Simulation summary

Formula  Space group  Theory  Remark  Lowest plasmon energy for the electric field along the most conductive direction or averaged over directions [eV]
Al2La3I4  P-3m1  r2SCAN, for the best-conducting or the mean polarisation  above a zero of ε1 at 0.91 eV that is too damped to count  10.50
Cd8Li3  R-3m  r2SCAN+rVV10, for the best-conducting or the mean polarisation  -  8.58
V2Nb2C3  C2/m  r2SCAN, for the best-conducting or the mean polarisation  above a zero of ε1 at 1.13 eV that is too damped to count  23.09
MoZrSi  Pnma  r2SCAN, for the best-conducting or the mean polarisation  above a zero of ε1 at 1.19 eV that is too damped to count  19.77